Computed values

crystal & space group & theory & average Bader charge of Ca [e] & average Bader charge of Mn [e] & average Bader charge of Cu [e] & average Bader charge of Sb [e] \\
\hline
Ca₃Mn₂Cu₂Sb₄ & P-3m1 & r²SCAN & 1.44 & 0.73 & -0.26 & -1.31 \\